DFT results

With PBEsol+DMFT, we obtain for Hf2MoPt intermetallic [Fm-3m, no. 225] an electronic heat capacity coefficient γ of 3.684 mJ/(mol K²).